Simulation summary

La4N2Te3 [C2/m, No. 12] was studied in r2SCAN+rVV10, where its bulk modulus equals 48 GPa.